Computed values

TiCoRhAl (#216) by r²SCAN → interband ε_2 at 3 eV 27, interband ε_2 at 5 eV 10
TbCo2Ge2 (#139) by r²SCAN → interband ε_2 at 3 eV 11, interband ε_2 at 5 eV 9.3
CaSc2Ru (#123) by r²SCAN → interband ε_2 at 0.5 eV 35, interband ε_2 at 0.75 eV 16, interband ε_2 at 1 eV 25, interband ε_2 at 1.25 eV 19, interband ε_2 at 1.5 eV 17, interband ε_2 at 2 eV 13
Au2Zn2Al (Cmc21) by r²SCAN → interband ε_2 at 3 eV 15, interband ε_2 at 5 eV 4.1
ordered YCu2Ga0.5Al1.5 (#115) by r²SCAN → interband ε_2 at 0.5 eV 64, interband ε_2 at 0.75 eV 37, interband ε_2 at 1 eV 28, interband ε_2 at 1.25 eV 18, interband ε_2 at 1.5 eV 16, interband ε_2 at 2 eV 6.2
Zn8GaAl2 (#12) by r²SCAN → interband ε_2 at 3 eV 11, interband ε_2 at 5 eV 1.5
ordered Sr0.25Ca0.75Sn3 (#123) by r²SCAN → interband ε_2 at 0.5 eV 196, interband ε_2 at 0.75 eV 135, interband ε_2 at 1 eV 86, interband ε_2 at 1.25 eV 47, interband ε_2 at 1.5 eV 39, interband ε_2 at 2 eV 19
Ag6AuZn5 (#71) by r²SCAN → interband ε_2 at 3 eV 6.7, interband ε_2 at 5 eV 3.7
Sc2CoNi (P4/mmm) by r²SCAN → interband ε_2 at 3 eV 13, interband ε_2 at 5 eV 9.3
K2YHfS4 (P2/m) by r²SCAN → interband ε_2 at 0.5 eV 0.84, interband ε_2 at 0.75 eV 2.3, interband ε_2 at 1 eV 0.78, interband ε_2 at 1.25 eV 0.19, interband ε_2 at 1.5 eV 0.11, interband ε_2 at 2 eV 0.16
HfTaMo2 (P4/mmm) by r²SCAN → interband ε_2 at 0.5 eV 68, interband ε_2 at 0.75 eV 40, interband ε_2 at 1 eV 28, interband ε_2 at 1.25 eV 28, interband ε_2 at 1.5 eV 15, interband ε_2 at 2 eV 11
LaAuPb (#194) by r²SCAN → interband ε_2 at 3 eV 12, interband ε_2 at 5 eV 9.5
Ca2LaGe4 (#71) by r²SCAN → interband ε_2 at 0.5 eV 29, interband ε_2 at 0.75 eV 20, interband ε_2 at 1 eV 24, interband ε_2 at 1.25 eV 20, interband ε_2 at 1.5 eV 13, interband ε_2 at 2 eV 8.0
TbAu2Si2 (I4/mmm) by r²SCAN → interband ε_2 at 0.5 eV 5.5, interband ε_2 at 0.75 eV 25, interband ε_2 at 1 eV 28, interband ε_2 at 1.25 eV 26, interband ε_2 at 1.5 eV 22, interband ε_2 at 2 eV 16
Sr4AuSb2 (R-3m) by r2SCAN+rVV10 → interband ε_2 at 3 eV 18, interband ε_2 at 5 eV 4.5
VNiGa2 (P4/mmm) by r²SCAN → interband ε_2 at 3 eV 15, interband ε_2 at 5 eV 10
ordered Y3SiTe0.5S1.5 (#12) by r²SCAN → interband ε_2 at 3 eV 7.3, interband ε_2 at 5 eV 6.9
Sc2MgIr (#123) by r²SCAN → interband ε_2 at 0.5 eV 73, interband ε_2 at 0.75 eV 44, interband ε_2 at 1 eV 32, interband ε_2 at 1.25 eV 21, interband ε_2 at 1.5 eV 16, interband ε_2 at 2 eV 15
Th3Pt4Al4 (Immm) by r²SCAN → interband ε_2 at 0.5 eV 90, interband ε_2 at 0.75 eV 48, interband ε_2 at 1 eV 29, interband ε_2 at 1.25 eV 22, interband ε_2 at 1.5 eV 21, interband ε_2 at 2 eV 18
ordered Ba0.25Sr0.25Ca0.5Au (#166) by r²SCAN → interband ε_2 at 0.5 eV 54, interband ε_2 at 0.75 eV 33, interband ε_2 at 1 eV 27, interband ε_2 at 1.25 eV 19, interband ε_2 at 1.5 eV 13, interband ε_2 at 2 eV 5.8
Y2Ru3Ge5 (#72) by r²SCAN → interband ε_2 at 0.5 eV 29, interband ε_2 at 0.75 eV 32, interband ε_2 at 1 eV 26, interband ε_2 at 1.25 eV 19, interband ε_2 at 1.5 eV 18, interband ε_2 at 2 eV 15
Mg3Rh2In2 (R-3m) by r²SCAN → interband ε_2 at 3 eV 13, interband ε_2 at 5 eV 6.4
Ag3Zn8Ga2 (#166) by r²SCAN → interband ε_2 at 0.5 eV 111, interband ε_2 at 0.75 eV 89, interband ε_2 at 1 eV 69, interband ε_2 at 1.25 eV 48, interband ε_2 at 1.5 eV 41, interband ε_2 at 2 eV 27
NiCuGaAl (#216) by r²SCAN → interband ε_2 at 3 eV 12, interband ε_2 at 5 eV 15